Computed values

Within r2SCAN meta-GGA, K3Na2IrO6 [C2/m] is found to have a worst-axis ρ0λ of 67.3 ×10⁻¹⁶ Ω m² and a current spin polarisation P of 100 %. Within r²SCAN with HSE06 band edges, Cd replacing Ag (CdAg) in silver permanganate [P2_1/c] (remark: further charges may be stable) is found to have a (+/0) defect level above the top of the valence band of 1.23 eV. Within r²SCAN+U, B2CoLuO6 [P-1] is found to have a net magnetic moment μ of 0.00 μ_B/atom. Within r2SCAN meta-GGA, La8IrPt2C [P2/m] is found to have a mean atoms-in-molecules (AIM) charge on La of 1.08 e, a mean atoms-in-molecules (AIM) charge on Ir of -2.35 e, a mean atoms-in-molecules (AIM) charge on Pt of -2.12 e and a mean atoms-in-molecules (AIM) charge on C of -2.08 e. Within r2SCAN meta-GGA, AlCoMgNi [F-43m] is found to have an imaginary dielectric function ε2 (interband only) at 3 eV of 9.7 and an imaginary dielectric function ε2 (interband only) at 5 eV of 8.2. Within r2SCAN meta-GGA, Ir3Zn [C2/m] is found to have a DOS(EF) of 0.69 per eV per atom. Nd2Mn2O7 [P21] was studied in r²SCAN+U (remark: 4f moments left out; the magnetic order is undecided), where its maximum magnetic moment on an individual atom equals 2.58 μ_B, its magnetization equals 0.54 T and its energy change from FM to the most stable non-FM ordering equals 1 meV per magnetic atom. triclinic lithium vanadyl phosphate was studied in r²SCAN+U, where its mean-field ordering temperature equals 10 K and its Weiss temperature θW equals 4.3 K. Within HSE06 hybrid DFT, Sb substituting for P in Pt5NiP [P4/mmm] (1 in 4) (remark: not the ground state; doubtful) is found to have an electronic density of states near the Fermi level (within about 0.4 eV) of 0.586 states/eV per atom. Within r2SCAN meta-GGA, O6ScSr2Zr [C2/m] is found to have a magnetization of 0.084 T and a DOS spin polarization at EF of -100 %. Within r²SCAN shifted to the HSE06 gap, AgGaSeS [I212121] is found to have a n(0) of 2.55, an optical permittivity ε_opt of 6.49, a 589 nm refractive index of 2.83, a Δn(λ → ∞) of 0.051, a birefringence at 589 nm of 0.091 and a lowest photon energy with direct absorption coefficient α_dir ≥ 1 μm⁻¹ of 2.00 eV. Within r²SCAN+U, La2Ni2O5 [C2/c] is found to have a La root mean square displacement (1D RMSD) at 298 K of 0.080 angstrom, a Ni root mean square displacement (1D RMSD) at 298 K of 0.070 angstrom and an O root mean square displacement (1D RMSD) at 298 K of 0.095 angstrom.